Calculated properties

[DFT-HSE06] In₂Ga₂ZnCuO₈ in Pm, uniaxial strain ε = -1% along [010]: net magnetization = 0.07 μB/atom
[BEEF-vdW] vanadium manganese germanide V₅Mn₆Ge in Cmmm, (010)-oriented surface, d_slab = 6.0 Å (remark: doubtful: the result may owe much to the strain of another method's geometry): net magnetization = 0.46 μB/atom